| crystal | symmetry | theory | direct optical absorption onset E_onset at 1 μm⁻¹ [eV] | calculated onset–gap separation (E_onset − E_gap) [eV] | direct optical absorption onset E_onset at 10 μm⁻¹ [eV] | direct contribution to the absorption coefficient at 589 nm [per μm] | ideal PCE at 0.5 μm absorber thickness (direct transitions only) [%] |
|---|---|---|---|---|---|---|---|
| Rb3PbMg2F9 | No. 164 | r²SCAN shifted to the HSE06 gap with spin–orbit coupling | 6.07 | 0.24 | 6.07 | 0.00 | 0.0 |
| C4H6BF4LiO2 | No. 19 | r²SCAN+rVV10 shifted to the HSE06 gap | 7.49 | 0.01 | 7.76 | 0.00 | 0.0 |
| SrCrO(AsO4) | No. 15 | r²SCAN+U shifted to the HSE06 gap | 3.43 | 0.18 | 4.97 | 0.00 | 1.4 |
| C8H22I4N2Pb | No. 14 | r²SCAN+rVV10 shifted to the HSE06 gap | 2.83 | 0.00 | 3.52 | 0.00 | 6.4 |
| C11H8Cl2N2OS | No. 2 | r²SCAN+rVV10 shifted to the HSE06 gap | 4.38 | 0.03 | 4.39 | 0.00 | 0.0 |
| C14H16N2OS | No. 4 | r²SCAN+rVV10 shifted to the HSE06 gap | 3.71 | 0.01 | 3.71 | 0.00 | 0.5 |
| C12H10N2S2 | P21 | r²SCAN+rVV10 shifted to the HSE06 gap | 3.57 | 0.05 | 3.75 | 0.00 | 1.0 |
| La2O2(O2) | No. 38 | r²SCAN shifted to the HSE06 gap | 4.82 | 0.67 | 6.03 | 0.00 | 0.0 |